Simulation summary

wurtzite GaAs in P63mc, Bi substituting for Ga, 1 in 18 by HSE06 hybrid DFT -> substitutional energy 2.47 eV
LaCrGe3 in P63/mmc by r2SCAN meta-GGA -> optical dielectric constant (real part, 633 nm) 12, Im(ε) at 633 nm 28